DFT results

- NaSnAs (P6_3mc, hexagonal): HSEsol conventional cell volume 160.4 Å³, number of formula units Z 2
- W5VN6 (P3m1, trigonal): HISS+SOC unit cell volume 134.9 Å³, number of formula units Z 1
- CdCoTe2 (R3m, rhombohedral): PET-OMat-S (machine-learned potential) (remark: not the ground state) volume of the unit cell (hexagonal axes) 368.9 Å³, number of formula units Z 3, volume per atom 30.74 Å³
- zinc-blende GaSb: HSE06+D3 unit cell volume (Z = 4) 221.2 Å³, volume per atom 27.65 Å³
- Mn3PtN (P-4m2, tetragonal): DFT-PBEsol unit cell volume 56.56 Å³, number of formula units Z 1
- HgZnSn2Sb4 (I-4, tetragonal): DFT-r2SCAN volume of the unit cell 531.1 Å³, number of atoms in the cell 16
- PO2Cl3 (P2_1, monoclinic): r²SCAN+D4 unit cell volume (Z = 2) 254.6 Å³
- Zr2NbN3 (P-3m1, trigonal): DFT-PBEsol unit cell volume 68.01 Å³, number of atoms in the cell 6
- Sr2Y2AgAuSe2Te4 (Amm2): DFT-HSE06 unit cell volume (24 atoms) 690.0 Å³
- Mg2ZnSn3O6 (Cm, monoclinic): DFT-PBEsol cell volume (24 atoms) 397.7 Å³
- Mg2SnSiO6 (R3, rhombohedral): DFT-r2SCAN unit cell volume (hexagonal axes) 298.4 Å³, number of atoms in the cell 30
- NiGe2 (Fm-3m, cubic): DFT-r2SCAN volume of the conventional unit cell (12 atoms) 183.3 Å³, volume per atom 15.27 Å³
- CuAl2PS2 (I-4m2, tetragonal): r²SCAN+rVV10 cell volume V (Z = 2) 227.2 Å³, volume per atom 18.93 Å³
- Sc3AgN (Pm-3m, cubic): DFT-r2SCAN volume of the unit cell 86.37 Å³, number of formula units Z 1
- LuB (P6/mmm, hexagonal): r²SCAN+rVV10 unit cell volume 62.32 Å³, number of formula units Z 2, volume per atom 15.58 Å³
- Sr3AlN3 (P6_3/m, hexagonal): DFT-PBEsol conventional cell volume (Z = 2) 261.9 Å³
- PtSe2 (Pnnm, orthorhombic): DFT-PBEsol volume of the unit cell 122.7 Å³, number of atoms in the cell 6, volume per atom 20.45 Å³
- PtCuZn (Cmmm, orthorhombic): DFT-r2SCAN conventional cell volume (12 atoms) 160.6 Å³
- PbZn5S4Te2 (Cm, monoclinic): r²SCAN+rVV10 unit cell volume (24 atoms) 575.2 Å³, volume per atom 23.97 Å³
- Zr4PdAg (Cmmm, orthorhombic): DFT-r2SCAN unit cell volume (Z = 2) 247.9 Å³
- In2AlNAs2 (P3m1, trigonal): DFT-r2SCAN cell volume 130.9 Å³, number of formula units Z 1
- NaMgSb (P4/nmm, tetragonal): r²SCAN+rVV10 unit-cell volume (Z = 2) 162.4 Å³
- TcP3 (Pnma, orthorhombic): DFT-r2SCAN cell volume V 246.6 Å³, number of formula units Z 4, volume per atom 15.41 Å³
- LaBiIn2O6 (Pmn2_1, orthorhombic): DFT-r2SCAN volume of the conventional unit cell 278.9 Å³, number of formula units Z 2
- cubic antiperovskite Sr3SnO: DFT-HSE06 volume of the unit cell 136.9 Å³, number of formula units Z 1, volume per atom 27.37 Å³
- Ti3AlN4 (R-3m, rhombohedral): DFT-PBEsol unit-cell volume (hexagonal axes) 217.9 Å³, number of formula units Z 3
- CdZnGe2As4 (I-4, tetragonal): SG4 conventional cell volume 377.5 Å³, number of formula units Z 2, volume per atom 23.60 Å³
- FePtCo6 (P4/mmm, tetragonal): MACE-MPA-0 (machine-learned potential) unit cell volume (Z = 1) 94.17 Å³
- AgCuF6 (P312, trigonal): DFT-r2SCAN unit cell volume 96.03 Å³, number of atoms in the cell 8
- 1T-TiSe2: r²SCAN+rVV10 cell volume (Z = 1) 66.32 Å³
- Sr2SnTiO6 (Pmm2, orthorhombic): MACE-MPA-0 (machine-learned potential) unit cell volume (10 atoms) 131.3 Å³, volume per atom 13.13 Å³
- LaGaSe2 (Pmc2_1, orthorhombic): r²SCAN+rVV10 unit cell volume (Z = 2) 197.3 Å³